We ran MACE-MPA-0 (machine-learned potential) on YAlTa2O8 (yttrium aluminum tantalum oxide) (space group I-4, No. 82) and found that its elastic stiffness coefficient c11 is 380.8 GPa, its elastic stiffness coefficient c12 is 148.3 GPa, its elastic stiffness coefficient c13 is 101.4 GPa, its elastic stiffness coefficient c33 is 191.0 GPa and its elastic stiffness coefficient c44 is 3.77 GPa.

We ran SOGGA11 on beta-BaHfO8P2 and found that its elastic stiffness coefficient c11 is 106.4 GPa, its elastic stiffness coefficient c12 is 99.78 GPa, its elastic stiffness coefficient c13 is 18.35 GPa, its elastic stiffness coefficient c33 is 46.34 GPa and its elastic stiffness coefficient c44 is -51.68 GPa.

When CaZn3O4 (space group R3m) is calculated with PBEsol (remark: doubtful: the cell is unstable against strain in DFT), the elastic stiffness coefficient c11 is 167.6 GPa, the elastic stiffness coefficient c12 is 105.4 GPa, the elastic stiffness coefficient c13 is 80.48 GPa, the elastic stiffness coefficient c33 is 210.4 GPa and the elastic stiffness coefficient c44 is -17.26 GPa.

We ran PET-OMAD-S (machine-learned potential) on CaZn4Te5 (calcium zinc telluride) (space group I-4m2, No. 119) (remark: doubtful: the cell is unstable against strain in DFT) and found that its elastic stiffness coefficient c11 is 70.29 GPa, its elastic stiffness coefficient c12 is 19.30 GPa, its elastic stiffness coefficient c13 is 35.66 GPa, its elastic stiffness coefficient c33 is 64.28 GPa and its elastic stiffness coefficient c44 is -94.20 GPa.

When Al3AsN2 (space group R32, No. 155) is calculated with r2SCAN+rVV10, the elastic stiffness coefficient c11 is 187.0 GPa, the elastic stiffness coefficient c12 is 73.93 GPa, the elastic stiffness coefficient c13 is 7.97 GPa, the elastic stiffness coefficient c33 is 19.24 GPa and the elastic stiffness coefficient c44 is -0.09 GPa.

We ran MACE-MPA-0 (machine-learned potential) on As2B5N2Sb (space group R3m, No. 160) (remark: doubtful: the cell is unstable against strain in DFT) and found that its elastic stiffness coefficient c11 is 102.2 GPa, its elastic stiffness coefficient c12 is 210.2 GPa, its elastic stiffness coefficient c13 is 103.6 GPa, its elastic stiffness coefficient c33 is 392.5 GPa and its elastic stiffness coefficient c44 is 48.29 GPa.

We ran MACE-MPA-0 (machine-learned potential) on palladium(II) sulfide (PdS) (space group P63/mmc, No. 194) and found that its elastic stiffness coefficient c11 is 72.78 GPa, its elastic stiffness coefficient c12 is 124.5 GPa, its elastic stiffness coefficient c13 is 103.1 GPa, its elastic stiffness coefficient c33 is 170.7 GPa and its elastic stiffness coefficient c44 is -1.45 GPa.

We ran MACE-MPA-0 (machine-learned potential) on AgH3N3C3O3Cl (space group R3m, No. 160) and found that its elastic stiffness coefficient c11 is 40.67 GPa, its elastic stiffness coefficient c12 is 29.18 GPa, its elastic stiffness coefficient c13 is 9.39 GPa, its elastic stiffness coefficient c33 is 29.63 GPa and its elastic stiffness coefficient c44 is -1.23 GPa.

We ran r2SCAN+rVV10 on SnO (space group P63mc) (on the lattice of PbO) and found that its elastic stiffness coefficient c11 is 33.12 GPa, its elastic stiffness coefficient c12 is 45.03 GPa, its elastic stiffness coefficient c13 is 2.24 GPa, its elastic stiffness coefficient c33 is 16.04 GPa and its elastic stiffness coefficient c44 is 12.70 GPa.

We ran MACE-MPA-0 (machine-learned potential) on ScZrGe4 (scandium zirconium germanide) (space group F-43m, No. 216) (remark: doubtful: the cell is unstable against strain in DFT) and found that its elastic stiffness coefficient c11 is 83.47 GPa, its elastic stiffness coefficient c12 is 98.44 GPa and its elastic stiffness coefficient c44 is 3.51 GPa.

We ran PBEsol on CaO8Se2Tl2 (space group R-3m, No. 166) (remark: doubtful: the cell is unstable against strain in DFT) and found that its elastic stiffness coefficient c11 is 51.25 GPa, its elastic stiffness coefficient c12 is 46.12 GPa, its elastic stiffness coefficient c13 is 20.80 GPa, its elastic stiffness coefficient c33 is 45.48 GPa and its elastic stiffness coefficient c44 is 7.87 GPa.

When AgTi4 intermetallic (space group R-3m, No. 166) is calculated with MACE-MPA-0 (machine-learned potential), the elastic stiffness coefficient c11 is 164.8 GPa, the elastic stiffness coefficient c12 is 87.05 GPa, the elastic stiffness coefficient c13 is 71.48 GPa, the elastic stiffness coefficient c33 is 186.8 GPa and the elastic stiffness coefficient c44 is 18.78 GPa.